Q: What does r²SCAN give for Cr3GaMg2S8 (R-3m)?
A: The rms displacement along one axis at 0 K (Mg) is 0.056 Å, the rms displacement along one axis at 0 K (Ga) is 0.045 Å, the rms displacement along one axis at 0 K (Cr) is 0.042 Å and the rms displacement along one axis at 0 K (S) is 0.049 Å.

Task: estimate the r²SCAN result for In3Pt2 (P-3m1).
Answer: rms displacement along one axis at 0 K (Pt) 0.034 Å and rms displacement along one axis at 0 K (In) 0.038 Å

Task: estimate the r²SCAN+rVV10 result for rock-salt ScSb (Fm-3m).
Answer: rms displacement along one axis at 0 K (Sc) 0.048 Å and rms displacement along one axis at 0 K (Sb) 0.037 Å

Task: estimate the r²SCAN result for Nb4NiP (P4/mcc).
Answer: rms displacement along one axis at 0 K (Nb) 0.034 Å, rms displacement along one axis at 0 K (Ni) 0.037 Å and rms displacement along one axis at 0 K (P) 0.044 Å

Q: What does r²SCAN give for TiSr6O8 (Fm-3m)?
A: The rms displacement along one axis at 0 K (Sr) is 0.040 Å, the rms displacement along one axis at 0 K (Ti) is 0.040 Å and the rms displacement along one axis at 0 K (O) is 0.058 Å.

Task: estimate the r²SCAN result for PtZnSr2O6 (R-3).
Answer: rms displacement along one axis at 0 K (Sr) 0.043 Å, rms displacement along one axis at 0 K (Zn) 0.041 Å, rms displacement along one axis at 0 K (Pt) 0.027 Å and rms displacement along one axis at 0 K (O) 0.064 Å

Task: estimate the r²SCAN+U result for MnRh2O4 (Fd-3m).
Answer: rms displacement along one axis at 0 K (Mn) 0.042 Å, rms displacement along one axis at 0 K (Rh) 0.029 Å and rms displacement along one axis at 0 K (O) 0.050 Å

Q: What does r²SCAN give for SnSrBa (Pnma)?
A: The rms displacement along one axis at 0 K (Ba) is 0.046 Å, the rms displacement along one axis at 0 K (Sr) is 0.054 Å and the rms displacement along one axis at 0 K (Sn) is 0.047 Å.

Task: estimate the r²SCAN+U result for Mn3Co2O8 (Pmn2_1).
Answer: rms displacement along one axis at 0 K (Co) 0.040 Å, rms displacement along one axis at 0 K (Mn) 0.035 Å and rms displacement along one axis at 0 K (O) 0.051 Å

Q: What does r²SCAN give for YNiSi3 (Cmmm)?
A: The rms displacement along one axis at 0 K (Y) is 0.036 Å, the rms displacement along one axis at 0 K (Ni) is 0.039 Å and the rms displacement along one axis at 0 K (Si) is 0.050 Å.

Task: estimate the r²SCAN+U result for CrNbO4 (C2/m).
Answer: rms displacement along one axis at 0 K (Cr) 0.035 Å, rms displacement along one axis at 0 K (Nb) 0.031 Å and rms displacement along one axis at 0 K (O) 0.055 Å

Q: What does r²SCAN give for La2ZnRhO6 (P21/c)?
A: The rms displacement along one axis at 0 K (La) is 0.034 Å, the rms displacement along one axis at 0 K (Zn) is 0.040 Å, the rms displacement along one axis at 0 K (Rh) is 0.030 Å and the rms displacement along one axis at 0 K (O) is 0.058 Å.

Q: What does r²SCAN give for Nd2Be2SiO7 (P-421m)?
A: The rms displacement along one axis at 0 K (Nd) is 0.030 Å, the rms displacement along one axis at 0 K (Be) is 0.058 Å, the rms displacement along one axis at 0 K (Si) is 0.039 Å and the rms displacement along one axis at 0 K (O) is 0.053 Å.

Task: estimate the r²SCAN+rVV10 result for GaInZnSe4 (I-4).
Answer: rms displacement along one axis at 0 K (Zn) 0.049 Å, rms displacement along one axis at 0 K (In) 0.041 Å, rms displacement along one axis at 0 K (Ga) 0.044 Å and rms displacement along one axis at 0 K (Se) 0.043 Å

Task: estimate the r²SCAN+rVV10 result for Sr4As2Te (Fd-3m).
Answer: rms displacement along one axis at 0 K (Sr) 0.048 Å, rms displacement along one axis at 0 K (As) 0.048 Å and rms displacement along one axis at 0 K (Te) 0.047 Å

Q: What does r²SCAN give for Ti4C3N (R-3m)?
A: The rms displacement along one axis at 0 K (Ti) is 0.036 Å, the rms displacement along one axis at 0 K (C) is 0.049 Å and the rms displacement along one axis at 0 K (N) is 0.050 Å.

Task: estimate the r²SCAN+rVV10 result for BaSb (P-6m2).
Answer: rms displacement along one axis at 0 K (Ba) 0.042 Å and rms displacement along one axis at 0 K (Sb) 0.043 Å

Q: What does r²SCAN give for β-OsP4?
A: The rms displacement along one axis at 0 K (Os) is 0.025 Å and the rms displacement along one axis at 0 K (P) is 0.041 Å.

Task: estimate the r²SCAN result for hcp Y (P63/mmc).
Answer: rms displacement along one axis at 0 K (Y) 0.043 Å

Q: What does r²SCAN give for low-temperature monoclinic BiBaO3 (P2_1/c)?
A: The rms displacement along one axis at 0 K (Ba) is 0.040 Å, the rms displacement along one axis at 0 K (Bi) is 0.029 Å and the rms displacement along one axis at 0 K (O) is 0.070 Å.

Task: estimate the r²SCAN+U+rVV10 result for Cs3Cr2Cl9 (P63/mmc).
Answer: rms displacement along one axis at 0 K (Cs) 0.049 Å, rms displacement along one axis at 0 K (Cr) 0.047 Å and rms displacement along one axis at 0 K (Cl) 0.061 Å